Calculated properties

crystal & symmetry & case & theory & remark & result \\
\hline
Ba2Co(AsO4)2 & P-1 & - & HSE & - & electronic part of the relative permittivity (ε$_{el}$) 2.90; optical index n 1.70; birefringence magnitude 0.076; reflectivity below the band gap 0.068; electronic polarizability α$_e$ 19.8 Å³ per formula unit \\
double perovskite La$_2$ZnPtO$_6$ & - & - & HSE & - & calculated band gap 3.40 eV \\
orthorhombic Ca$_4$PNSe & #63 & electron carriers & HSE06 with spin–orbit coupling & - & absolute Seebeck coefficient S(T = 300 K) at doping level N = 1e+18 cm⁻³ -386 uV/K; absolute Seebeck coefficient S(T = 300 K) at doping level N = 1e+19 cm⁻³ -197 uV/K; absolute Seebeck coefficient S(T = 300 K) at doping level N = 1e+20 cm⁻³ -63 uV/K \\
monoclinic Ag$_2$In$_2$Te$_3$Se & #5 & - & perturbation theory (r2SCAN) & - & electronic dielectric constant supplied to AMSET 9.5 \\
cubic V$_6$CoGa & #200 & - & r²SCAN & - & volume-normalised absorption cross-section of a small spherical particle in water over 400–700 nm 11 μm²/μm³; volume-normalised absorption cross-section of a small spherical particle in water over 700–1350 nm 2.7 μm²/μm³ \\
tetragonal VRh$_4$Pt$_4$ & #139 & - & GGA-PBEsol & - & DOS near E$_F$ (about ±0.2 eV) 0.862 states/eV per atom; Hill-averaged shear modulus G$_H$ 145.8 GPa; VRH Young's modulus 374.2 GPa; stiffness matrix element C11 481.5 GPa; stiffness matrix element C12 156.5 GPa; stiffness matrix element C13 220.5 GPa \\
tetragonal Sc$_5$Ir$_4$Ga & #123 & - & r²SCAN & - & number of electrons in occupied 3d states per Sc atom 1.9; scandium 3d band centre (filled states only, Fermi level at zero) -2.99 eV; number of electrons in occupied 5d states per Ir atom 8.1; iridium 5d band centre (filled states only, Fermi level at zero) -3.25 eV; number of electrons in occupied 4s states per Ga atom 1.2; gallium 4s band centre (filled states only, Fermi level at zero) -6.86 eV \\
monoclinic IrGa & #12 & Ir-193 Mossbauer data & r²SCAN & - & δ(Ir) relative to metallic Ir -1.05 mm/s \\
La2Cu3AuAs4 & C222 & Sb substituting for As (site 3 of 3), 1 in 12 & GGA-PBEsol & - & lattice constant a 6.225 Å; b-axis lattice constant 6.253 Å; lattice parameter c 9.727 Å; avg. dopant–NN distance (5 neighbors) 2.694 Å; volumetric strain based on volume per atom 1.508 % \\
tetragonal Mn$_2$Fe$_3$Pt$_5$ & #123 & - & r²SCAN & not the ground state & DOS near E$_F$ (about ±0.2 eV) 0.575 states/eV per atom; spin polarisation in the vicinity of the Fermi level -54.09 %; Hill-averaged shear modulus G$_H$ 81.62 GPa; VRH Young's modulus 215.5 GPa; stiffness matrix element C11 326.1 GPa; stiffness matrix element C12 99.76 GPa \\
orthorhombic VPd$_3$Au$_2$ & #65 & - & HSE & not the ground state; doubtful & min. optical phonon freq. at Γ (imag. as negative) 77.70 cm-1 \\
monoclinic SbSeCl & #12 & two-dimensional structure, 1L & r2SCAN+D3(BJ) & - & surface electron affinity χ 4.77 eV \\